We ran r2SCAN+rVV10 on PbBiAsTe in R3m and found that its magnetic moment is 0.00 μB per formula unit.

We ran r²SCAN on La2RhTaO7 in Imma and found that its magnetic moment is 0.00 μB/formula unit.

When tetragonal perovskite PbVO3 is calculated with r2SCAN+U, the magnetic moment is 0.00 μB per formula unit.

When CrReF6 in I4/mmm is calculated with r2SCAN+U, the net moment is 0.00 μB/formula unit.

When tetragonal Co4Be3Ga2 in P4/mmm, no. 123 is calculated with r²SCAN (remark: the magnetic order is undecided), the magnetic moment is 0.00 μB per formula unit.

We ran r2SCAN+rVV10 on tetragonal Cs2HgSnTe4 in I-42m, no. 121 and found that its magnetic moment is 0.00 μB per formula unit.

When Rb4Ce3UTe8 in R-3m is calculated with r2SCAN+rVV10, the magnetic moment is 6.00 μB per formula unit.

When 3R-MoSeS in R3m is calculated with r2SCAN+rVV10, the total spin moment per formula unit is 0.00 μB.

We ran r2SCAN+rVV10 on tetragonal KNa2BP2 in P4_2/mnm, no. 136 and found that its magnetic moment is 0.00 μB per formula unit.

We ran PBE on tetragonal Tl4GaCl5 in I4, no. 79 and found that its magnetic moment per formula unit is 0.00 μB.

We ran r²SCAN on cubic CuS2 (copper disulfide) in Pa-3, no. 205 and found that its total magnetic moment is 0.00 μB/formula unit.

We ran r2SCAN+U on triclinic Y3TiO6 in P-1, no. 2 and found that its magnetic moment is 0.00 μB/formula unit.

When orthorhombic Sc5C3As in Pnnm, no. 58 is calculated with r²SCAN (remark: the magnetic order is undecided), the total magnetic moment is 0.30 μB per formula unit.

When tetragonal RbCrCl3 in P4/mbm, no. 127 is calculated with r2SCAN+U, the total spin moment is 4.0 μB/formula unit.

We ran OFR2 on FeCoPd2As2 in P-4m2 (remark: doubtful; other calculations of this phase find no net moment) and found that its magnetic moment is 0.97 μB per formula unit.

We ran rSCAN on cubic CoRuAs in F-43m, no. 216 (remark: doubtful; another spin order may be lower) and found that its net moment is 0.67 μB/formula unit.

When FePdAs in P-62m is calculated with PBE (remark: not the ground state), the total magnetic moment is 2.70 μB per formula unit.

We ran r2SCAN+U on orthorhombic Ba4Fe3O7 in Imm2, no. 44 and found that its net moment per formula unit is 0.00 μB.

When orthorhombic NaAlSeS in Pna2_1, no. 33 is calculated with r2SCAN+rVV10, the total spin moment is 0.00 μB/formula unit.

When tetragonal Fe2NiGa in I4/mmm, no. 139 is calculated with r²SCAN, the total spin moment is 5.31 μB per formula unit.

When monoclinic Sr3Ge2O7 in P2_1/c, no. 14 is calculated with r2SCANh, the total spin moment is 0.00 μB/formula unit.

When Heusler MnCo2Ti in Fm-3m, no. 225 is calculated with PBEsol+SOC, the total magnetic moment is 4.94 μB per formula unit.

When orthorhombic Sr5Nb5O17 in Immm, no. 71 is calculated with r²SCAN, the magnetic moment per formula unit is 0.00 μB.

When SrNdCoO4 in I4mm is calculated with PBEsol (remark: other calculations of this phase find no net moment), the magnetic moment per formula unit is 3.09 μB.

When monoclinic NaSbSe2 in C2/c, no. 15 is calculated with r2SCAN+rVV10, the total magnetic moment per formula unit is 0.00 μB.

When CoAgCuIn in P3m1 is calculated with PBEsol (remark: another spin order may be lower), the net magnetic moment is 1.46 μB/formula unit.

We ran HSE06 on triclinic TiGeMoO6 in P-1, no. 2 and found that its total spin moment is 0.00 μB per formula unit.

We ran r2SCAN+rVV10 on monoclinic Ba3LaSb3 in Cc, no. 9 and found that its total magnetic moment is 0.00 μB per formula unit.

We ran r²SCAN on monoclinic Nb2NiGe2 in C2/m, no. 12 and found that its net magnetic moment is 0.00 μB/formula unit.

When V64Al31GeC32 in P-6m2 is calculated with r²SCAN, the magnetic moment per formula unit is 0.00 μB.

When Ta4In in R-3m is calculated with r²SCAN, the total spin moment per formula unit is 0.00 μB.

When monoclinic TiVPt2Se8 in P2/m, no. 10 is calculated with GAM (remark: another spin order may be lower), the net magnetic moment is 1.14 μB/formula unit.